## orthorhombic tin monoselenide in Pnma, antimony-for-tin substitution, in the growth that favours it most
r2SCAN+rVV10 with HSE06 band edges results
remark: further charges may be stable
defect formation energy of the +1 charge state for EF at the valence band edge: -0.25 eV
defect formation energy of the 0 charge state for EF at the valence band edge: 0.79 eV

## Al₁₉Ni₅Gd₃ in Cmcm, 155Gd Mössbauer spectroscopy
r2SCAN results
mean IS (vs. SmPd₃ source): 0.51 mm/s

## Pu₂PbKCl₈ in Pmmm
r2SCAN+rVV10 results
magnitude of the spin contribution to the plutonium magnetic moment in the presence of SOC: 4.99 μB
total spin magnetic moment with spin-orbit coupling: 10.70 μB per formula unit

## Bi₂BaF₈ in C2/m
r2SCAN results
remark: elastically unstable
stiffness coefficient c44: 13.3 GPa
stiffness coefficient c55: 30.2 GPa
stiffness coefficient c66: -1.1 GPa
stiffness coefficient c15: 0.2 GPa
stiffness coefficient c25: -5.9 GPa
stiffness coefficient c35: -13.3 GPa

## CoPd7Pt in Imm2, spins ferromagnetic
MS-PBEl results
magnetic moment per atom: 0.56 μ_B/atom

## C₁₁H₁₄N₂O₅ in P1̄
r2SCAN+rVV10 results
electron occupation of the 2p subshell per carbon atom: 2.7
occupied C 2p band center relative to the valence band maximum: -4.85 eV
electron occupation of the 1s subshell per hydrogen atom: 0.7
occupied H 1s band center relative to the valence band maximum: -4.99 eV
electron occupation of the 2p subshell per oxygen atom: 4.4
occupied O 2p band center relative to the valence band maximum: -3.75 eV

## calcium hafnate (CaHfO₃) in R3̄
r2SCAN results
volume per atom: 13.5 Å³/atom

## OsK₄O₆ in R3̄c, K 2p3/2 core-level photoemission
HSE06 results
VBM-referenced binding energy (BE): 289.65 eV

## 1T-PdS2 in P-3m1
rev-vdW-DF2 results
elastic modulus C13: 38.61 GPa
elastic modulus C33: 59.33 GPa
elastic modulus C44: 34.59 GPa
Poisson's ratio from the Hill-averaged bulk and shear moduli: 0.259

## NbZrTe₃ in C2/m
r2SCAN+rVV10 results
distance between the nearest niobium and tellurium atoms: 2.77 Å
distance between the nearest zirconium and tellurium atoms: 2.93 Å

## Pd(001)/Nb-ended Nb₂AlC(0001) interface
r2SCAN+rVV10 results
interface distance d_int: 2.13 Å

## Zr₀.₅₄Y₀.₄₆O₁.₆₄N₀.₀₉ glass
r2SCAN+rVV10 results
remark: a learned potential made the glass
average N Born effective charge Z*: -3.09 e
average O Born effective charge Z*: -2.53 e
average Y Born effective charge Z*: 3.81 e
average Zr Born effective charge Z*: 4.92 e

## InZr₂YN in P4/mmm
r2SCAN results
mean Bader effective charge QB of Y: 1.47 e
mean Bader effective charge QB of Zr: 1.15 e
mean Bader effective charge QB of In: -1.70 e
mean Bader effective charge QB of N: -2.06 e

## V₂CsOS₂ in P4/mmm
r2SCAN results
remark: metallic, and in good metals electrons carry most of the heat
Pugh ratio (K/G): 1.43
longitudinal wave velocity: 5.14 km/s
transverse elastic wave velocity vt: 3.09 km/s
average speed of sound: 3.42 km/s
θD: 376 K
κL,min: 0.86 W/(m K)

## Sc₂Ba₃O₅Se in P4/mmm, at 600 K
r2SCAN results
lattice thermal conductivity along the a axis within a single 100 nm grain: 2.2 W/(m K)
b-axis κph within one 100 nm crystallite: 2.2 W/(m K)
lattice contribution to the thermal conductivity along c within one grain of size 100 nm: 0.78 W/(m K)

## Sn₂CrTi₆ in P6̄2m
r2SCAN results
Fermi-level DOS including spin-orbit effects: 0.42 per eV per atom

## SrBa₃Sb₃ in P2₁3
r2SCAN+rVV10 results
Ba 5d PDOS at EF (states/eV/Ba atom): 0.35
Sr 4d PDOS at EF (states/eV/Sr atom): 0.41
Sb 5s PDOS at EF (states/eV/Sb atom): 0.010
Sb 5p PDOS at EF (states/eV/Sb atom): 1.81

## Nb3Mn3BeSi2 in P-62m, double counting: fixed, bands: r2scan, kelvin: 600
r2SCAN+DMFT at 600 K with a fixed double counting results
share of the density of states projected onto magnetic ions at the poorer gap edge in dynamical mean-field theory (0 if there is no gap or a wide band sets it): 0.00 %

## V₉Sc₇O₂₄ in P1
r2SCAN+U results
stiffness coefficient c11: 318 GPa
stiffness coefficient c12: 137 GPa
stiffness coefficient c13: 135 GPa
stiffness coefficient c22: 318 GPa
stiffness coefficient c23: 139 GPa
stiffness coefficient c33: 306 GPa

## SnNi₃La₂ in P6̄m2
LDA results
DOS near EF (about ±0.2 eV): 0.735 states/eV per atom

## CaAgAuGa2 in Imm2
r2SCAN results
unscreened Drude ħω_p: 5.94 eV
lowest of the three principal unscreened plasma energies: 5.55 eV
lowest-energy plasmon: 11.50 eV
plasmonic quality factor −ε1/ε2 at 633 nm: 0.40
solar absorptivity of the opaque material: 33 %
visible light transmission (VLT) through a 10 nm film: 24 %

## indium monosulfide (InS) in P6₃mc
r2SCAN+rVV10 results
shear modulus: 17 GPa
Young's modulus (Y): 44 GPa

## orthorhombic BaTiO₃(010)/cubic PbF₂(110)
r2SCAN+rVV10 results
ideal work of separation: 1.23 J m⁻²
shortest distance across the interface: 2.12 Å
interface dipole potential: 1.14 eV

## HfY₂S₅ in Pnma, at 300 K
r2SCAN results
lattice contribution to the thermal conductivity: 3.3 W/(m K)
κ_lat without phonon-isotope scattering: 3.4 W/(m K)
polycrystalline lattice thermal conductivity (100 nm grain size): 2.3 W/(m K)
lattice thermal diffusivity: 1.8 mm²/s
ρc_v: 1.87 MJ/(m³ K)
heat-capacity-weighted anharmonic phonon linewidth as a percentage of frequency: 1.7

## MnMgTeO₆ in P312
PBEsol results
remark: not the ground state
computed band gap: 1.06 eV

## Cr₅Se₈ in C2/m, (201̄) slab, terminated by Se over Cr, Se and Se
r2SCAN results
Cr magnetic moment (topmost sites, within atomic spheres): 2.82 μB

## InHfCo₂ in Fm3̄m
r2SCAN results
interband contribution to ε2 at 3 eV: 14
interband contribution to ε2 at 5 eV: 10

## K3MoO4(OH) in Pnma
HSE06 results
computed band gap: 5.19 eV

## tribromoborane (BBr₃) in P6₃/m, at 3 GPa
rVV10 results
remark: without LO-TO splitting
highest optical phonon frequency at Γ: 761 cm-1

## AlNiON in P4/nmm
HSE06 results
computed band gap: 0.00 eV

## Cd₂Si₂AsP₃ in C2
r2SCAN + SOC results
900 K thermoelectric power (TEP) without doping: -295 uV/K

## Bi₂CaO₄ in C2/c, nitrogen-for-oxygen substitution, site 8f at 0.22 0.18 0.16
r2SCAN with HSE06 band edges results
(+/0) donor level above the valence band: 1.04 eV
(+/0) donor level below the conduction band: 2.62 eV
(0/-) acceptor level above the valence band: 1.58 eV
(0/-) acceptor level below the conduction band: 2.09 eV